Crystal & Functional & Remark & Dielectric constant (electronic part) & Relative permittivity ε$_{r}$ (static) \\
\hline
glassy Si$_{0.51}$Al$_{0.39}$Zr$_{0.1}$O$_{x}$N$_{y}$ (N/(N+O) = 0.39) & r2SCAN+rVV10 & a learned potential made the glass & 3.43 & 8.96 \\
amorphous B64H29N7 at 2.025 g/cm³ & r2SCAN+rVV10 & a learned potential made the glass & 8.55 & 10.4 \\
glassy Si$_{0.44}$H$_{0.35}$C$_{0.21}$ (density 1.864 g/cm³) & r2SCAN+rVV10 & a learned potential made the glass; the alloy has partly unmixed & 6.16 & 8.43 \\
glassy Se$_{52}$Si$_{48}$ & r2SCAN+rVV10 & a learned potential made the glass & 6.18 & 7.93 \\
glassy Ge$_{35}$Se$_{39}$Si$_{26}$ & r2SCAN+rVV10 & a learned potential made the glass & 11.0 & 15.5 \\
amorphous Si50B45K5 oxide & r2SCAN+rVV10 & a learned potential made the glass; the cells have voids & 2.16 & 4.02 \\
glassy In$_{2}$O$_{3}$-MgO-Al$_{2}$O$_{3}$ (43.8 mol% In$_{2}$O$_{3}$ and 10 mol% Al$_{2}$O$_{3}$, balance MgO) & r2SCAN+rVV10 & a learned potential made the glass & 3.82 & 13.2 \\
glassy Ge$_{28}$Se$_{55}$Te$_{17}$ & r2SCAN+rVV10 & a learned potential made the glass & 7.63 & 12.0 \\
glassy Hf$_{0.74}$Ti$_{0.26}$O$_{2}$ & r2SCAN+rVV10 & a learned potential made the glass & 4.75 & 22.2 \\
glassy ZnO-GeO$_{2}$-WO$_{3}$ (26 mol% GeO$_{2}$ and 20 mol% WO$_{3}$, balance ZnO) & r2SCAN+rVV10 & a learned potential made the glass & 3.55 & 11.2 \\
glassy Al$_{2}$O$_{3}$-SiO$_{2}$-CaO (39.4 mol% SiO$_{2}$ and 19.7 mol% CaO, balance Al$_{2}$O$_{3}$) & r2SCAN+rVV10 & a learned potential made the glass & 2.63 & 7.60 \\
glassy Si$_{0.65}$H$_{0.22}$N$_{0.07}$C$_{0.06}$ (density 2.010 g/cm³) & r2SCAN+rVV10 & a learned potential made the glass; the alloy has partly unmixed & 11.0 & 12.5 \\